Calculated properties

Within r2SCAN meta-GGA, Sr2MgMn2As2O2 (I4/mmm) is found to have a net moment of 0.00 μB/formula unit.
Within r2SCAN meta-GGA, TiGe2 (P6222, no. 180) is found to have a magnetic moment of 0.00 μB/formula unit.
FeIr4Al3 (P4/mmm, no. 123) was studied in DFT (PBEsol), where its total spin moment equals 4.30 μB/formula unit.
Within r2SCAN meta-GGA, Co5Ni2In11 (F222, no. 22) (remark: the magnetic order is undecided) is found to have a total spin moment per formula unit of 6.29 μB.
Na2MgRhH6 (Fm-3m, no. 225) was studied in r2SCAN meta-GGA, where its total spin moment per formula unit equals 0.00 μB.
Within r2SCAN meta-GGA, SrCaCu (P-62m, no. 189) is found to have a total spin moment per formula unit of 0.00 μB.
Ba2PtO3 (Immm) was studied in HSE06 hybrid DFT, where its net moment per formula unit equals 0.00 μB.
KTl6VO6 (R-3m, no. 166) was studied in r2SCAN meta-GGA, where its net moment equals 0.00 μB/formula unit.
Within r2SCAN+U, NiMn2VO6 (P1) is found to have a magnetic moment per formula unit of 7.0 μB.
Within r2SCAN meta-GGA, Li3Fe2CrO6 (C2/m, no. 12) is found to have a magnetic moment of 0.00 μB per formula unit.
cementite (Fe3C) (Pnma) was studied in DFT (PBEsol), where its total magnetic moment equals 4.96 μB per formula unit.
Within r2SCAN+U, RbFeSiO4 (I-4) is found to have a total spin moment of 0.00 μB per formula unit.
Sc(OH)2Br (P-1, no. 2) was studied in r2SCAN+rVV10, where its net moment per formula unit equals 0.00 μB.
LiBF4 (Cmcm, no. 63) was studied in PBE0, where its net magnetic moment equals 0.00 μB per formula unit.
Within r2SCAN+D4, Lu(OH)2Cl (Pnma) is found to have a total magnetic moment of 0.00 μB per formula unit.
RaSrAs2 (P-62m) was studied in r2SCAN+rVV10, where its total spin moment per formula unit equals 0.00 μB.